We ran r²SCAN+U on CrF₉Ti₂ [C2, No. 5] and found that its effective density of states in the valence band at 300 K is 1.2e+21 per cm³, its E(VB) − E(VB−1) in the spin channel of the valence-band maximum is 0.02 eV and its energy separation between the spin-up and spin-down valence-band maxima is 2.30 eV.